DFT results

[r2SCAN+rVV10] MgBr2·9H2O [C2/c]: 44 component of the elastic stiffness tensor in Voigt notation = 9.4 GPa, 55 component of the elastic stiffness tensor in Voigt notation = 5.2 GPa, 66 component of the elastic stiffness tensor in Voigt notation = 8.6 GPa, 15 component of the elastic stiffness tensor in Voigt notation = 2.0 GPa, 25 component of the elastic stiffness tensor in Voigt notation = -1.9 GPa, 35 component of the elastic stiffness tensor in Voigt notation = 2.0 GPa
[r²SCAN] Ag6SeSF2 [P1]: 11 component of the elastic stiffness tensor in Voigt notation = 50.9 GPa, 12 component of the elastic stiffness tensor in Voigt notation = 39.2 GPa, 13 component of the elastic stiffness tensor in Voigt notation = 38.1 GPa, 22 component of the elastic stiffness tensor in Voigt notation = 70.7 GPa, 23 component of the elastic stiffness tensor in Voigt notation = 47.8 GPa, 33 component of the elastic stiffness tensor in Voigt notation = 64.6 GPa
[r²SCAN] Fe4GaSb12 [Im-3]: 11 component of the elastic stiffness tensor in Voigt notation = 165 GPa, 12 component of the elastic stiffness tensor in Voigt notation = 28.5 GPa, 44 component of the elastic stiffness tensor in Voigt notation = 41.0 GPa
[r²SCAN] YHf2Zn6 [P6/mmm]: 11 component of the elastic stiffness tensor in Voigt notation = 213 GPa, 12 component of the elastic stiffness tensor in Voigt notation = 48.7 GPa, 13 component of the elastic stiffness tensor in Voigt notation = 69.0 GPa, 33 component of the elastic stiffness tensor in Voigt notation = 146 GPa, 44 component of the elastic stiffness tensor in Voigt notation = 67.4 GPa
[r²SCAN] K4CaPu3O12 [Im-3m]: 11 component of the elastic stiffness tensor in Voigt notation = 215 GPa, 12 component of the elastic stiffness tensor in Voigt notation = 45.9 GPa, 44 component of the elastic stiffness tensor in Voigt notation = 41.1 GPa
[r²SCAN] Ca3Cu2Zn4 [C2/m]: 46 component of the elastic stiffness tensor in Voigt notation = -1.3 GPa
[r²SCAN] LaCuTeS [P2_1/c]: 46 component of the elastic stiffness tensor in Voigt notation = -1.0 GPa
[r²SCAN] K2RuONCl5 [Pnma]: 11 component of the elastic stiffness tensor in Voigt notation = 19.6 GPa, 12 component of the elastic stiffness tensor in Voigt notation = 10.9 GPa, 13 component of the elastic stiffness tensor in Voigt notation = 11.0 GPa, 22 component of the elastic stiffness tensor in Voigt notation = 38.1 GPa, 23 component of the elastic stiffness tensor in Voigt notation = 12.5 GPa, 33 component of the elastic stiffness tensor in Voigt notation = 19.8 GPa
[r²SCAN] BaBi6O4(PO4)4 [P-1]: 11 component of the elastic stiffness tensor in Voigt notation = 134 GPa, 12 component of the elastic stiffness tensor in Voigt notation = 23.9 GPa, 13 component of the elastic stiffness tensor in Voigt notation = 47.0 GPa, 22 component of the elastic stiffness tensor in Voigt notation = 113 GPa, 23 component of the elastic stiffness tensor in Voigt notation = 44.2 GPa, 33 component of the elastic stiffness tensor in Voigt notation = 99.9 GPa
[r2SCAN+rVV10] SrCa5Te6 [C2/m]: 44 component of the elastic stiffness tensor in Voigt notation = 33.6 GPa, 55 component of the elastic stiffness tensor in Voigt notation = 33.7 GPa, 66 component of the elastic stiffness tensor in Voigt notation = 26.7 GPa, 15 component of the elastic stiffness tensor in Voigt notation = -9.9 GPa, 25 component of the elastic stiffness tensor in Voigt notation = 9.8 GPa, 35 component of the elastic stiffness tensor in Voigt notation = -0.1 GPa
[r²SCAN] BaLa2ScO5 [Immm]: 11 component of the elastic stiffness tensor in Voigt notation = 221 GPa, 12 component of the elastic stiffness tensor in Voigt notation = 49.1 GPa, 13 component of the elastic stiffness tensor in Voigt notation = 97.2 GPa, 22 component of the elastic stiffness tensor in Voigt notation = 185 GPa, 23 component of the elastic stiffness tensor in Voigt notation = 93.5 GPa, 33 component of the elastic stiffness tensor in Voigt notation = 244 GPa
[r2SCAN+U] CaMn2(P2O7)2 [P1]: 45 component of the elastic stiffness tensor in Voigt notation = -0.5 GPa, 46 component of the elastic stiffness tensor in Voigt notation = 1.4 GPa, 56 component of the elastic stiffness tensor in Voigt notation = 4.2 GPa
[r²SCAN] La8AuIn2 [C2/m]: 46 component of the elastic stiffness tensor in Voigt notation = -0.2 GPa
[r2SCAN+rVV10] TiS3 [P2_1/m]: 46 component of the elastic stiffness tensor in Voigt notation = 1.1 GPa
[r²SCAN] Ta3MoS6 [P6322]: 11 component of the elastic stiffness tensor in Voigt notation = 231 GPa, 12 component of the elastic stiffness tensor in Voigt notation = 63.4 GPa, 13 component of the elastic stiffness tensor in Voigt notation = 65.4 GPa, 33 component of the elastic stiffness tensor in Voigt notation = 206 GPa, 44 component of the elastic stiffness tensor in Voigt notation = 89.3 GPa
[r²SCAN] Gd2Ge2O7 [C2/m]: 46 component of the elastic stiffness tensor in Voigt notation = 23.3 GPa
[r²SCAN] ordered RuSn0.5Si0.5 [P4/mmm]: 11 component of the elastic stiffness tensor in Voigt notation = 416 GPa, 12 component of the elastic stiffness tensor in Voigt notation = 98.1 GPa, 13 component of the elastic stiffness tensor in Voigt notation = 164 GPa, 33 component of the elastic stiffness tensor in Voigt notation = 308 GPa, 44 component of the elastic stiffness tensor in Voigt notation = 50.4 GPa, 66 component of the elastic stiffness tensor in Voigt notation = 38.4 GPa
[r²SCAN] Sc4Co3Ru [P4/mmm]: 11 component of the elastic stiffness tensor in Voigt notation = 216 GPa, 12 component of the elastic stiffness tensor in Voigt notation = 50.0 GPa, 13 component of the elastic stiffness tensor in Voigt notation = 51.9 GPa, 33 component of the elastic stiffness tensor in Voigt notation = 215 GPa, 44 component of the elastic stiffness tensor in Voigt notation = 53.2 GPa, 66 component of the elastic stiffness tensor in Voigt notation = 64.7 GPa
[r2SCAN+rVV10] MgHg2S3 [Cmc2_1]: 44 component of the elastic stiffness tensor in Voigt notation = 13.3 GPa, 55 component of the elastic stiffness tensor in Voigt notation = 12.5 GPa, 66 component of the elastic stiffness tensor in Voigt notation = 14.5 GPa
[r²SCAN] Sr2Sb2O2Se3 [C2/m]: 44 component of the elastic stiffness tensor in Voigt notation = 18.7 GPa, 55 component of the elastic stiffness tensor in Voigt notation = 32.2 GPa, 66 component of the elastic stiffness tensor in Voigt notation = 11.3 GPa, 15 component of the elastic stiffness tensor in Voigt notation = 6.9 GPa, 25 component of the elastic stiffness tensor in Voigt notation = 8.7 GPa, 35 component of the elastic stiffness tensor in Voigt notation = 10.7 GPa
[r²SCAN] Y2Ni2Pd [Immm]: 11 component of the elastic stiffness tensor in Voigt notation = 144 GPa, 12 component of the elastic stiffness tensor in Voigt notation = 107 GPa, 13 component of the elastic stiffness tensor in Voigt notation = 78.7 GPa, 22 component of the elastic stiffness tensor in Voigt notation = 115 GPa, 23 component of the elastic stiffness tensor in Voigt notation = 85.7 GPa, 33 component of the elastic stiffness tensor in Voigt notation = 143 GPa
[r2SCAN+rVV10] chalcopyrite ZnGeSb2: 11 component of the elastic stiffness tensor in Voigt notation = 84.7 GPa, 12 component of the elastic stiffness tensor in Voigt notation = 40.8 GPa, 13 component of the elastic stiffness tensor in Voigt notation = 40.8 GPa, 33 component of the elastic stiffness tensor in Voigt notation = 84.8 GPa, 44 component of the elastic stiffness tensor in Voigt notation = 41.6 GPa, 66 component of the elastic stiffness tensor in Voigt notation = 41.5 GPa
[r²SCAN] La3Pt4Al4 [Immm]: 44 component of the elastic stiffness tensor in Voigt notation = 30.6 GPa, 55 component of the elastic stiffness tensor in Voigt notation = 19.2 GPa, 66 component of the elastic stiffness tensor in Voigt notation = 74.3 GPa
[r²SCAN] ZnGa8Al2 [C2/m]: 11 component of the elastic stiffness tensor in Voigt notation = 76.1 GPa, 12 component of the elastic stiffness tensor in Voigt notation = 53.6 GPa, 13 component of the elastic stiffness tensor in Voigt notation = 54.8 GPa, 22 component of the elastic stiffness tensor in Voigt notation = 70.5 GPa, 23 component of the elastic stiffness tensor in Voigt notation = 53.4 GPa, 33 component of the elastic stiffness tensor in Voigt notation = 90.6 GPa
[r²SCAN] IrSb2 [P2_1/c]: 44 component of the elastic stiffness tensor in Voigt notation = 77.6 GPa, 55 component of the elastic stiffness tensor in Voigt notation = 68.5 GPa, 66 component of the elastic stiffness tensor in Voigt notation = 98.2 GPa, 15 component of the elastic stiffness tensor in Voigt notation = 7.6 GPa, 25 component of the elastic stiffness tensor in Voigt notation = -17.4 GPa, 35 component of the elastic stiffness tensor in Voigt notation = -26.3 GPa
[r²SCAN] Ti10RhSb5 [I422]: 11 component of the elastic stiffness tensor in Voigt notation = 246 GPa, 12 component of the elastic stiffness tensor in Voigt notation = 101 GPa, 13 component of the elastic stiffness tensor in Voigt notation = 69.0 GPa, 33 component of the elastic stiffness tensor in Voigt notation = 228 GPa, 44 component of the elastic stiffness tensor in Voigt notation = 42.5 GPa, 66 component of the elastic stiffness tensor in Voigt notation = 87.2 GPa
[r2SCAN+U] Sr5FeMo4O15 [P1]: 24 component of the elastic stiffness tensor in Voigt notation = -2.5 GPa, 25 component of the elastic stiffness tensor in Voigt notation = 0.7 GPa, 26 component of the elastic stiffness tensor in Voigt notation = -1.9 GPa, 34 component of the elastic stiffness tensor in Voigt notation = 9.0 GPa, 35 component of the elastic stiffness tensor in Voigt notation = 1.4 GPa, 36 component of the elastic stiffness tensor in Voigt notation = -0.8 GPa
[r2SCAN+rVV10] CsReBr4 [Pbca]: 11 component of the elastic stiffness tensor in Voigt notation = 13.6 GPa, 12 component of the elastic stiffness tensor in Voigt notation = 10.4 GPa, 13 component of the elastic stiffness tensor in Voigt notation = 9.1 GPa, 22 component of the elastic stiffness tensor in Voigt notation = 19.5 GPa, 23 component of the elastic stiffness tensor in Voigt notation = 5.3 GPa, 33 component of the elastic stiffness tensor in Voigt notation = 21.9 GPa
[r²SCAN] Ca2ZnIn3 [Pmm2]: 11 component of the elastic stiffness tensor in Voigt notation = 46.6 GPa, 12 component of the elastic stiffness tensor in Voigt notation = 24.7 GPa, 13 component of the elastic stiffness tensor in Voigt notation = 25.6 GPa, 22 component of the elastic stiffness tensor in Voigt notation = 110 GPa, 23 component of the elastic stiffness tensor in Voigt notation = 30.9 GPa, 33 component of the elastic stiffness tensor in Voigt notation = 108 GPa
[r²SCAN] Fe3Pd3Pt2 [Pmmm]: 44 component of the elastic stiffness tensor in Voigt notation = 99.8 GPa, 55 component of the elastic stiffness tensor in Voigt notation = 104 GPa, 66 component of the elastic stiffness tensor in Voigt notation = 114 GPa
[r²SCAN] ordered MgHf0.5Ti0.5N2 [P2/m]: 46 component of the elastic stiffness tensor in Voigt notation = -28.3 GPa
[r2SCAN+rVV10] Ba6P3O [Cmc21]: 11 component of the elastic stiffness tensor in Voigt notation = 49.9 GPa, 12 component of the elastic stiffness tensor in Voigt notation = 17.3 GPa, 13 component of the elastic stiffness tensor in Voigt notation = 18.9 GPa, 22 component of the elastic stiffness tensor in Voigt notation = 49.7 GPa, 23 component of the elastic stiffness tensor in Voigt notation = 18.1 GPa, 33 component of the elastic stiffness tensor in Voigt notation = 60.8 GPa